[r2SCAN] CaNi5P2 (space group Immm): logarithmic volume derivative of the magnetic moment = 3.99, bulk modulus B = 146 GPa
[r2SCAN] GdV6Sn6 (space group P6/mmm): logarithmic volume derivative of the magnetic moment = 2.01, bulk modulus B = 87.4 GPa
[r2SCAN] Ti2Sn (space group Cmcm): logarithmic volume derivative of the magnetic moment = 2.65, bulk modulus B = 103 GPa
[r2SCAN] orthorhombic IrSe3Y4 (space group Cmmm): logarithmic volume derivative of the magnetic moment = 3.68, bulk modulus B = 70.7 GPa
[r2SCAN] Co12Pt17 (space group I-43m): logarithmic volume derivative of the magnetic moment = 0.32, bulk modulus B = 236 GPa
[r2SCAN] tetragonal Fe14IrRh (space group P4/mmm): logarithmic volume derivative of the magnetic moment = 0.54, bulk modulus B = 189 GPa
[r2SCAN] tetragonal CCoDy (space group P42/mmc) (remark: 4f moments left out): logarithmic volume derivative of the magnetic moment = 1.28, bulk modulus B = 137 GPa
[r2SCAN] Ti8BiSb2 (space group C2/m): logarithmic volume derivative of the magnetic moment = 2.72, bulk modulus B = 100 GPa
[r2SCAN] Zr3CoNiAuAl3 (space group P-6): logarithmic volume derivative of the magnetic moment = 19.8, bulk modulus B = 140 GPa
[r2SCAN] tetragonal AlGe2MgMn2 (space group P4mm): logarithmic volume derivative of the magnetic moment = 0.78, bulk modulus B = 71.2 GPa
[r2SCAN] tetragonal Al8GdMn4 (space group I4/mmm): logarithmic volume derivative of the magnetic moment = 0.80, bulk modulus B = 96.5 GPa
[r2SCAN] Ti3NbMn8 (space group P3m1): logarithmic volume derivative of the magnetic moment = 1.87, bulk modulus B = 88.3 GPa
[r2SCAN] cubic GeMnRu2 (space group Fm-3m): logarithmic volume derivative of the magnetic moment = 0.76, bulk modulus B = 236 GPa
[r2SCAN] hexagonal Co2GaSr (space group P63/mmc): logarithmic volume derivative of the magnetic moment = 0.70, bulk modulus B = 68.9 GPa
[r2SCAN] orthorhombic B2Fe4Sc (space group Cmmm): logarithmic volume derivative of the magnetic moment = 1.36, bulk modulus B = 160 GPa
[r2SCAN] ZrAg2 (space group I4/mmm): logarithmic volume derivative of the magnetic moment = 1.03, bulk modulus B = 120 GPa
[r2SCAN] tetragonal In2ScZr (space group P4/mmm): logarithmic volume derivative of the magnetic moment = 0.78, bulk modulus B = 84.0 GPa
[r2SCAN] Y5NiSe4 (space group I4/m): logarithmic volume derivative of the magnetic moment = 10.7, bulk modulus B = 67.6 GPa
[r2SCAN] tetragonal As2CrCuSr (space group I-4m2): logarithmic volume derivative of the magnetic moment = 0.43, bulk modulus B = 60.6 GPa
[r2SCAN+U] tetragonal F6NaNiRb2 (space group I4/mmm): logarithmic volume derivative of the magnetic moment = 0.14, bulk modulus B = 49.1 GPa
[r2SCAN] cubic GaNb6Sb (space group Pm-3): logarithmic volume derivative of the magnetic moment = 1.56, bulk modulus B = 174 GPa
[r2SCAN] Mn2Pd4Pt3 (space group C2/m): logarithmic volume derivative of the magnetic moment = 0.36, bulk modulus B = 187 GPa
[r2SCAN+rVV10] rhombohedral AlO8Pt3 (space group R-3m): logarithmic volume derivative of the magnetic moment = 0.06, bulk modulus B = 53.3 GPa
[r2SCAN] Fe2Pd8Bi (space group C2/m): logarithmic volume derivative of the magnetic moment = 0.26, bulk modulus B = 155 GPa